Ba2NiS5Zr (space group Cmc21, #36)
functional: r²SCAN+rVV10
magnetic moment: 0.00 μB/formula unit

CrHf7N4Zn4 (space group Cm, #8)
functional: r²SCAN
remark: another spin order may be lower
magnetic moment: 1.52 μB/formula unit

NiTa2O6 (space group P-1)
functional: r²SCAN+U
remark: the magnetic order is undecided
magnetic moment: 2.00 μB/formula unit

Ag3F6Mn (space group P21/c, #14)
functional: r²SCAN+U
magnetic moment: 4.0 μB/formula unit

Ac7BaSb5SeTe2 (space group Pmmm, #47)
functional: r²SCAN+rVV10
magnetic moment: 0.00 μB/formula unit

AlAs3Ca3 (space group Pnma, #62)
functional: r²SCAN
magnetic moment: 0.00 μB/formula unit

NiP8 (space group C2/m, #12)
functional: r²SCAN
magnetic moment: 0.00 μB/formula unit

C15 HfCo2 (space group Fd-3m)
functional: r²SCAN
magnetic moment: 2.0 μB/formula unit